r²SCAN predicts that orthorhombic La2 O6 W1 [Pbca, orthorhombic] has an occupation n_5d per La atom of 1.1, an occupied La 5d band center relative to the valence band maximum of -2.17 eV, an occupation n_4f per La atom of 0.2, an occupied La 4f band center relative to the valence band maximum of -1.19 eV, an occupation n_5d per W atom of 3.0 and an occupied W 5d band center relative to the valence band maximum of -4.02 eV. r²SCAN predicts that Sr2CoAsN [P4/mmm] has an occupation n_3d per Co atom of 7.5, a centroid of the occupied Co 3d PDOS (EF = 0) of -2.45 eV, an occupation n_4s per As atom of 1.8, a centroid of the occupied As 4s PDOS (EF = 0) of -10.01 eV, an occupation n_4p per As atom of 4.6 and a centroid of the occupied As 4p PDOS (EF = 0) of -1.88 eV. r²SCAN gives cubic Ag1 Ba4 O12 Zr3 [Im-3m, cubic] an occupation n_2p per O atom of 5.1 and a centroid of the occupied O 2p PDOS (EF = 0) of -2.25 eV. r2SCAN+rVV10 predicts that C15H19ClN2OS [P-1] has an occupation n_2p per C atom of 2.8, an occupied C 2p band center relative to the valence band maximum of -5.08 eV, an occupation n_1s per H atom of 0.7, an occupied H 1s band center relative to the valence band maximum of -5.38 eV, an occupation n_2p per O atom of 4.6 and an occupied O 2p band center relative to the valence band maximum of -3.39 eV. r²SCAN predicts that tetragonal As4 Ca2 Cu3 Mn1 [P-4m2, tetragonal] has an occupation n_4p per As atom of 4.3 and a centroid of the occupied As 4p PDOS (EF = 0) of -3.80 eV. r2SCAN+U predicts that Ruddlesden–Popper Ca3Mn2O7 [Cmc2_1, orthorhombic] has an occupation n_3d per Mn atom of 4.8, an occupied Mn 3d band center relative to the valence band maximum of -3.80 eV, an occupation n_2p per O atom of 5.1 and an occupied O 2p band center relative to the valence band maximum of -2.06 eV. r²SCAN predicts that triclinic Nb1 Sc1 Zr3 [P-1, triclinic] has an occupation n_3d per Sc atom of 1.8, a centroid of the occupied Sc 3d PDOS (EF = 0) of -1.12 eV, an occupation n_4d per Zr atom of 3.1, a centroid of the occupied Zr 4d PDOS (EF = 0) of -1.46 eV, an occupation n_4d per Nb atom of 4.3 and a centroid of the occupied Nb 4d PDOS (EF = 0) of -1.65 eV. r²SCAN gives CsAcPdO3 [C2/m] an occupation n_5f per Ac atom of 0.5, an occupied Ac 5f band center relative to the valence band maximum of -2.56 eV, an occupation n_2p per O atom of 4.8 and an occupied O 2p band center relative to the valence band maximum of -2.69 eV. r²SCAN gives monoclinic Nb1 Rh2 Sn2 Ta1 [Pm, monoclinic] an occupation n_5d per Ta atom of 3.8, an occupied Ta 5d band center relative to the valence band maximum of -1.85 eV, an occupation n_4d per Nb atom of 4.1, an occupied Nb 4d band center relative to the valence band maximum of -1.76 eV, an occupation n_4d per Rh atom of 8.3 and an occupied Rh 4d band center relative to the valence band maximum of -2.81 eV. r²SCAN predicts that tetragonal Cu2 In1 Zr2 [P4/mbm, tetragonal] has an occupation n_4d per Zr atom of 3.2, a centroid of the occupied Zr 4d PDOS (EF = 0) of -2.07 eV, an occupation n_3d per Cu atom of 9.6, a centroid of the occupied Cu 3d PDOS (EF = 0) of -3.69 eV, an occupation n_5s per In atom of 1.2 and a centroid of the occupied In 5s PDOS (EF = 0) of -6.26 eV. r²SCAN gives tetragonal Hf2 Ru3 Ti1 [P4/mmm, tetragonal] an occupation n_5d per Hf atom of 2.9, a centroid of the occupied Hf 5d PDOS (EF = 0) of -3.13 eV, an occupation n_3d per Ti atom of 2.7, a centroid of the occupied Ti 3d PDOS (EF = 0) of -2.69 eV, an occupation n_4d per Ru atom of 7.4 and a centroid of the occupied Ru 4d PDOS (EF = 0) of -2.94 eV. r²SCAN predicts that cubic Ru1 Te1 Ti1 [F-43m, cubic] has an occupation n_3d per Ti atom of 2.9, an occupied Ti 3d band center relative to the valence band maximum of -1.53 eV, an occupation n_4d per Ru atom of 7.6, an occupied Ru 4d band center relative to the valence band maximum of -2.16 eV, an occupation n_5s per Te atom of 1.6 and an occupied Te 5s band center relative to the valence band maximum of -12.57 eV.